Calculated properties

Crystal & Space group & Functional & States at Fermi level with spin-orbit coupling [per eV per atom] \\
\hline
Cs4Au3Tl & Pmm2 & r²SCAN & 0.30 \\